{"formula": "Mo15S19", "sg": "No. 176", "case": "neutral molybdenum monovacancy, under Mo-rich conditions, 12i site with fractional coordinates 0.17, 0.68, 0.13", "xc": "DFT-r2SCAN", "defect formation energy without geometry optimisation [eV]": 3.06}
{"formula": "PdSrF4", "sg": "No. 140", "case": "neutral fluorine monovacancy, in the fluorine-rich limit", "xc": "DFT-r2SCAN", "defect formation energy without geometry optimisation [eV]": 4.73, "total magnetic moment change ΔM [Bohr magnetons]": 1}
{"formula": "ZnMgCaF6", "sg": "No. 163", "case": "neutral fluorine monovacancy, in the fluorine-rich limit", "xc": "DFT-r2SCAN", "defect formation energy without geometry optimisation [eV]": 6.58, "total magnetic moment change ΔM [Bohr magnetons]": 1}
{"formula": "GdY7O12", "sg": "I212121", "case": "neutral Gd vacancy, Gd-rich", "xc": "DFT-r2SCAN", "defect formation energy without geometry optimisation [eV]": 15.20, "total magnetic moment change ΔM [Bohr magnetons]": -8}
{"formula": "V2AlC MAX phase", "sg": "P63/mmc", "case": "neutral V vacancy, V-rich", "xc": "DFT-r2SCAN", "defect formation energy without geometry optimisation [eV]": 3.95, "total magnetic moment change ΔM [Bohr magnetons]": 0.0}
{"formula": "Nb3ZrO6", "sg": "No. 148", "case": "neutral niobium monovacancy, in the niobium-rich limit", "xc": "DFT-r2SCAN", "defect formation energy without geometry optimisation [eV]": 6.74, "total magnetic moment change ΔM [Bohr magnetons]": 1}
{"formula": "pyrite CuTe2", "case": "neutral tellurium monovacancy, in the tellurium-rich limit", "xc": "DFT-r2SCAN", "defect formation energy without geometry optimisation [eV]": 1.11, "total magnetic moment change ΔM [Bohr magnetons]": 0.0}
{"formula": "Ga2CoZr6", "sg": "No. 189", "case": "neutral gallium monovacancy, in the gallium-rich limit", "xc": "DFT-r2SCAN", "defect formation energy without geometry optimisation [eV]": 3.41, "total magnetic moment change ΔM [Bohr magnetons]": -3.3}
{"formula": "MoTaN", "sg": "No. 129", "case": "neutral tantalum monovacancy, in the tantalum-rich limit", "xc": "DFT-r2SCAN", "defect formation energy without geometry optimisation [eV]": 3.16, "total magnetic moment change ΔM [Bohr magnetons]": 0.0}
{"formula": "SrZn(SeO3)2", "sg": "P21/c", "case": "neutral O vacancy, site 4e at 0.1 0.52 0.73, O-rich", "xc": "DFT-r2SCAN", "defect formation energy without geometry optimisation [eV]": 3.39, "total magnetic moment change ΔM [Bohr magnetons]": 0.0}
{"formula": "Si2CN4", "sg": "No. 41", "case": "neutral carbon monovacancy, in the carbon-rich limit", "xc": "DFT-r2SCAN", "defect formation energy without geometry optimisation [eV]": 8.21, "total magnetic moment change ΔM [Bohr magnetons]": 0.0}
{"formula": "Gd7YO12", "sg": "I212121", "case": "neutral Y vacancy, Y-rich", "xc": "DFT-r2SCAN", "defect formation energy without geometry optimisation [eV]": 15.58, "total magnetic moment change ΔM [Bohr magnetons]": -1}
{"formula": "EuPdP", "sg": "P63/mmc", "case": "neutral Eu vacancy, Eu-rich", "xc": "DFT-r2SCAN", "defect formation energy without geometry optimisation [eV]": 4.69, "total magnetic moment change ΔM [Bohr magnetons]": -7.2}
{"formula": "HgAg2GeS4", "sg": "No. 121", "case": "neutral mercury monovacancy, in the mercury-rich limit", "xc": "DFT-r2SCAN", "defect formation energy without geometry optimisation [eV]": 2.22}
{"formula": "Cu3As2O8", "sg": "No. 2", "case": "neutral copper monovacancy, Wyckoff 1a, (x, y, z) = (0, 0, 0), Cu-rich chemical potentials", "xc": "DFT-r2SCAN", "defect formation energy without geometry optimisation [eV]": 4.75, "total magnetic moment change ΔM [Bohr magnetons]": 1}
{"formula": "LiPr2(CN2)2F3", "sg": "C2/c", "case": "neutral F vacancy, site 8f at 0.19 0.12 0.37, F-rich", "xc": "DFT-r2SCAN", "defect formation energy without geometry optimisation [eV]": 6.56, "net magnetic moment change without the 4f contribution [Bohr magnetons]": 1}